DFT results

[r²SCAN] PdAu₂Sn₂Sb₂ (palladium gold tin antimonide) in No. 12: elastic constant (C46) = 13.1 GPa
[r²SCAN+rVV10 with HSE06 band edges] Cd(0001)/rock salt-type MgO(110): electron barrier = 2.95 eV
[r²SCAN] Ni3Cu in I4/mmm, (110) surface: work function = 4.46 eV
[r²SCAN+U] NpAm₂O₆ (neptunium americium oxide) in No. 164: resistivity times mean free path along worst axis = 39.1 ×10⁻¹⁶ Ω m², spin polarisation of current = 100 %